DFT results

Crystal & Symmetry & Method & Result \\
\hline
cubic La12Co6Sb & #204 & r²SCAN & energy above hull 75 meV/atom; cohesive energy 4.26 eV/atom; states at Fermi level 0.65 per eV per atom; unenhanced Sommerfeld coefficient 29.3 mJ/(mol K²); density 6.70 g/cm³; formation energy with spin-orbit coupling -0.152 eV/atom \\
tetragonal Ta2Ni9Sn & #123 & r²SCAN & energy above hull 43 meV/atom; cohesive energy 5.32 eV/atom; states at Fermi level 0.44 per eV per atom; unenhanced Sommerfeld coefficient 12.6 mJ/(mol K²); density 11.4 g/cm³; formation energy with spin-orbit coupling -0.237 eV/atom \\
cubic ZrNi2Zn & #225 & r²SCAN & energy above hull 39 meV/atom; cohesive energy 4.51 eV/atom; states at Fermi level 0.65 per eV per atom; unenhanced Sommerfeld coefficient 6.12 mJ/(mol K²); density 8.22 g/cm³ \\
TiAuSi2 & Cmcm & r²SCAN & energy above hull 98 meV/atom; cohesive energy 4.68 eV/atom; states at Fermi level 0.46 per eV per atom; unenhanced Sommerfeld coefficient 4.36 mJ/(mol K²); density 7.95 g/cm³; formation energy with spin-orbit coupling -0.333 eV/atom \\
monoclinic BiAlS & #12 & r²SCAN+rVV10 & energy above hull 70 meV/atom; cohesive energy 3.75 eV/atom; states at Fermi level 0.07 per eV per atom; unenhanced Sommerfeld coefficient 0.54 mJ/(mol K²); density 5.28 g/cm³; formation energy with spin-orbit coupling -0.605 eV/atom \\
Sc4Pd2CuAl & R-3m & r²SCAN & energy above hull 26 meV/atom; cohesive energy 4.61 eV/atom; states at Fermi level 0.55 per eV per atom; unenhanced Sommerfeld coefficient 10.32 mJ/(mol K²); density 5.54 g/cm³ \\
La5IrIn2 & Pbam & r²SCAN & energy above hull 2 meV/atom; cohesive energy 4.57 eV/atom; states at Fermi level 0.94 per eV per atom; unenhanced Sommerfeld coefficient 17.68 mJ/(mol K²); density 7.16 g/cm³; formation energy with spin-orbit coupling -0.621 eV/atom \\
Pt7InGe2Bi2 & I4/mmm & r²SCAN & energy above hull 60 meV/atom; cohesive energy 4.90 eV/atom; states at Fermi level 0.51 per eV per atom; unenhanced Sommerfeld coefficient 14.4 mJ/(mol K²); density 14.16 g/cm³; formation energy with spin-orbit coupling -0.299 eV/atom \\
tetragonal SrNi2GeP & #107 & r²SCAN & energy above hull 24 meV/atom; cohesive energy 4.37 eV/atom; states at Fermi level 0.58 per eV per atom; unenhanced Sommerfeld coefficient 6.80 mJ/(mol K²); density 6.05 g/cm³ \\
rhombohedral YMg3Zn8 & #160 & r²SCAN & energy above hull 31 meV/atom; cohesive energy 1.97 eV/atom; states at Fermi level 0.30 per eV per atom; unenhanced Sommerfeld coefficient 8.6 mJ/(mol K²); density 5.62 g/cm³ \\
trigonal La6Co2Rh & #162 & r²SCAN+rVV10 & energy above hull 117 meV/atom; cohesive energy 4.69 eV/atom; states at Fermi level 1.02 per eV per atom; unenhanced Sommerfeld coefficient 21.69 mJ/(mol K²); density 6.22 g/cm³ \\
orthorhombic CaIr2In5 & #71 & r²SCAN & energy above hull 75 meV/atom; cohesive energy 3.89 eV/atom; states at Fermi level 0.41 per eV per atom; unenhanced Sommerfeld coefficient 7.76 mJ/(mol K²); density 9.16 g/cm³; formation energy with spin-orbit coupling -0.337 eV/atom \\